According to PBEsol+D3, Cu1 Ge1 In1 S4 (I-4) has a unit cell volume (Z = 2) of 295.1 Å³. According to DFT (PBEsol), Hf1 Si2 Ta1 (Pmmm) has a unit cell volume (Z = 1) of 64.61 Å³. According to DFT (r2SCAN), C1 Pt2 W2 (P-3m1) has a unit cell volume of 69.50 Å³, a number of atoms in the cell of 5 and a volume per atom of 13.90 Å³. At the DFT (r2SCAN) level, Ni1 Pt2 Si4 (R-3m) shows a unit cell volume (hexagonal axes) of 312.9 Å³ and a number of formula units Z of 3. At the TPSS level, Co1 Mn2 Pd1 (P4/mmm) shows a unit cell volume of 52.54 Å³ and a number of atoms in the cell of 4. At the N12-SX level, Au3 K1 Na2 Sb2 (R-3m) shows a unit cell volume (hexagonal axes) of 640.8 Å³ and a number of atoms in the cell of 24. According to DFT (PBEsol), Ge11 Pb1 (P3m1) has a unit cell volume of 302.5 Å³ and a number of formula units Z of 1. At the DFT (r2SCAN) level, Be1 Ca2 O7 Si2 (P-421m) shows a unit cell volume (Z = 2) of 273.8 Å³ and a volume per atom of 11.41 Å³. According to PBE+D3(BJ), wurtzite carborundum has a unit cell volume of 40.95 Å³ and a number of atoms in the cell of 4. At the PET-OMat-S (machine-learned potential) level, Bi2 Cu2 In1 (P21/m) shows a unit cell volume (10 atoms) of 234.1 Å³. According to DFT (PBEsol), Al2 Sr1 Y1 (Fm-3m) has a unit cell volume (16 atoms) of 408.1 Å³ and a volume per atom of 25.51 Å³. At the DFT (PBE) level, C2 Lu1 Ni1 (Amm2) shows a unit cell volume of 93.33 Å³ and a number of atoms in the cell of 8. According to mBEEF, ordered Hf1.5Zr0.5Rh (P4mm) has a unit cell volume (6 atoms) of 109.7 Å³. According to DFT (PBE), B1 Rh6 Y2 (Fm-3m) has a unit cell volume (36 atoms) of 555.1 Å³ and a volume per atom of 15.42 Å³. At the revPBE level, wurtzite beryllium telluride shows a unit cell volume (4 atoms) of 92.01 Å³. At the PET-OMAD-S (machine-learned potential) level, Ta1 Ti1 (Cmmm) shows a unit cell volume (Z = 2) of 67.93 Å³ and a volume per atom of 16.98 Å³. At the PET-OMat-S (machine-learned potential) level, CoGe (cobalt monogermanide) (P63/mmc) shows a unit cell volume (Z = 2) of 55.02 Å³ and a volume per atom of 13.76 Å³. According to SevenNet-l3i5 (machine-learned potential), Ge2 Ni3 Pd1 Si2 (Pm) has a unit cell volume of 109.0 Å³ and a number of formula units Z of 1. According to DFT (PBEsol), Cu1 Pt5 (C2/m) has a unit cell volume of 174.0 Å³ and a number of atoms in the cell of 12. According to MACE-MPA-0 (machine-learned potential), Cd2InSbO2 (I4/mmm) has a unit cell volume (12 atoms) of 225.7 Å³. At the DFT (r2SCAN) level, Be1 Cd6 Co1 Cr16 S32 (R3m) shows a unit cell volume (hexagonal axes, Z = 3) of 3155 Å³ and a volume per atom of 18.78 Å³. At the SevenNet-0 (machine-learned potential) level, Cu1 Ga1 Y2 (Fm-3m) shows a unit cell volume (16 atoms) of 354.9 Å³. According to DFT (r2SCAN), Sc2GeO2 (I4/mmm) has a unit cell volume (10 atoms) of 159.5 Å³. At the DFT (r2SCAN) level, Pd2 Pt1 Ra2 Tl1 (Cm) shows a unit cell volume (Z = 2) of 346.7 Å³.